Simulation summary

With rVV10, we obtain for D022 NbAl3 [I4/mmm] a unit cell volume of 128.6 Å³, a number of atoms in the cell of 8 and a volume per atom of 16.08 Å³.

With DFT (PBE), we obtain for ZrHfN2 [P4/mmm] a unit cell volume of 47.60 Å³, a number of formula units Z of 1 and a volume per atom of 11.90 Å³.

With PET-OMAD-S (machine-learned potential), we obtain for InGa₃O₆ [Cm, #8] a unit cell volume of 233.2 Å³, a number of formula units Z of 2 and a volume per atom of 11.66 Å³.

With r2SCAN meta-GGA, we obtain for ScNi₄Sb₂ [P4₂/mnm, #136] a unit cell volume of 213.4 Å³, a number of atoms in the cell of 14 and a volume per atom of 15.24 Å³.

Calculations on Ti₂Rh₅Sn [Pbam, #55] with r2SCAN+rVV10 yield a unit cell volume (16 atoms) of 233.8 Å³.

Calculations on ZnWO4 [P2/c] with PET-OMAD-S (machine-learned potential) yield a unit cell volume of 131.3 Å³, a number of atoms in the cell of 12 and a volume per atom of 10.94 Å³.

With PET-OMat-S (machine-learned potential), we obtain for MgHg₂SeTe₂ [P3m1, #156] a unit cell volume of 204.3 Å³, a number of formula units Z of 1 and a volume per atom of 34.05 Å³.

Calculations on Ga₅Sb₃N₇As [P3m1, #156] with r2SCAN+rVV10 yield a unit cell volume (Z = 1) of 253.1 Å³ and a volume per atom of 15.82 Å³.

With r2SCAN meta-GGA, we obtain for NbTi₂C₂N [Amm2, #38] a unit cell volume of 128.9 Å³ and a number of atoms in the cell of 12.

With DFT (PBE), we obtain for Ba [I4/mmm] a unit cell volume (2 atoms) of 127.4 Å³.

With r2SCANh, we obtain for Cu₄Al₄(TeO₄)(SO₄)₇ [Cm, #8] a unit cell volume of 1228 Å³ and a number of formula units Z of 2.

Calculations on Cu₂AgSn₆ [C2/m, #12] with r2SCAN meta-GGA yield a unit cell volume of 409.5 Å³ and a number of atoms in the cell of 18.

With SevenNet-l3i5 (machine-learned potential), we obtain for PtF4 [Fdd2] a unit cell volume of 548.2 Å³ and a number of atoms in the cell of 40.

With r2SCAN meta-GGA, we obtain for RbHgCl₃ [P4/mbm, #127] a unit cell volume of 289.1 Å³ and a number of atoms in the cell of 10.

Calculations on Zr2Se [Cmcm] with DFT (PBEsol) yield a unit cell volume of 253.7 Å³, a number of atoms in the cell of 12 and a volume per atom of 21.14 Å³.

Calculations on MgCdZn2Te4 [Fmm2] with DFT (PBEsol) yield a unit cell volume of 978.8 Å³, a number of atoms in the cell of 32 and a volume per atom of 30.59 Å³.

Calculations on hexagonal lanthanum(III) chloride with r2SCAN meta-GGA yield a unit cell volume (Z = 2) of 214.6 Å³.

Calculations on CsTl2NbS4 [I-42m] with r2SCAN+rVV10 yield a unit cell volume of 488.3 Å³ and a number of atoms in the cell of 16.

Calculations on Mg₄CuZn [I422, #97] with PET-MAD-S 1.6 (machine-learned potential) yield a unit cell volume of 222.6 Å³ and a number of atoms in the cell of 12.

With r2SCAN+rVV10, we obtain for Ce₃TiBi₅ [P6₃/mcm, #193] a unit cell volume of 515.5 Å³, a number of formula units Z of 2 and a volume per atom of 28.64 Å³.

With r2SCAN meta-GGA, we obtain for TaTi₄C₅ [R3̄m, #166] a unit cell volume (hexagonal axes, Z = 3) of 311.7 Å³ and a volume per atom of 10.39 Å³.

Calculations on V₆Bi [P4/nmm, #129] with r2SCAN meta-GGA yield a unit cell volume of 228.2 Å³ and a number of formula units Z of 2.

Calculations on SbAlO₃ [R3m, #160] with SevenNet-l3i5+D3(BJ) (machine-learned potential) yield a unit cell volume (hexagonal axes) of 171.4 Å³ and a number of formula units Z of 3.

With r2SCAN+rVV10, we obtain for Nb₃W(PO₄)₆ [R3, #146] a unit cell volume (hexagonal axes, Z = 3) of 1448 Å³.